crystal	space group	case	method	remark	result
monoclinic LaAlSeS	Pm	-	DFT (r2SCAN)	-	highest zone-centre vibration of the computed cell 400.5 cm⁻¹
tetragonal HfCoRu2C	P4/mmm	-	DFT (r2SCAN)	-	permittivity at 633 nm (ε1) 15; permittivity at 633 nm (ε2) 19
cubic AlP(110)/tetragonal BaWO4(001) junction	-	-	r²SCAN+rVV10	-	work of separation 0.78 J/m²; shortest distance across 1.83 Å; interface dipole 1.95 eV
TiFeNi2	P4/mmm	-	DFT (r2SCAN)	-	colour CIELAB (L*) 84; colour CIELAB (a*) -2; colour CIELAB (b*) 4; colour CIELAB (C*) 4
amorphous gallium-oxygen (40 at.% Ga and 60 at.% O)	-	O_i center, mean across sites	hybrid DFT (HSE06)	this method failed its lab check; a learned potential made the glass	effective correlation energy U (charge 0) 1.10 eV; effective correlation energy U (charge -1) -0.69 eV
CuMnSbS4	Imma	-	DFT (r2SCAN)	-	field gradient Vzz (Cu) -0.43 ×10²¹ V/m²; field gradient's asymmetry (Cu) 0.92; quadrupole coupling size (Cu) 2.29 MHz; highest NQR line (Cu) 1.30 MHz; field gradient Vzz (Mn) 0.50 ×10²¹ V/m²; field gradient's asymmetry (Mn) 0.59
MnVO3-I	-	-	r²SCANh	-	calculated least direct gap 1.94 eV; density 4.89 g/cm³; energy above competing phases 9 meV/atom
monoclinic Pt6Ag5	C2/m	-	DFT (r2SCAN)	-	formation energy -0.04 eV/atom
Cs2TaSBr5	I4mm	-	r²SCAN + SOC	-	r2SCAN gap with the coupling 1.98 eV
rhombohedral Bi4Te3(01-15)/hexagonal LaSeF(10-10) junction	-	-	r²SCAN+rVV10	-	work of separation 0.340 J/m²; shortest distance across 2.83 Å; interface dipole 0.0286 eV
amorphous Hf0.59Ta0.22Al0.19O2.02	-	-	r²SCAN+rVV10	a learned potential made the glass	electronic dielectric constant 4.18; static dielectric constant 17.9
orthorhombic Mg2ScO2(BO3)	Pbam	-	DFT (r2SCAN)	-	energy above hull 1 meV/atom; cohesive energy 6.26 eV/atom; density 3.40 g/cm³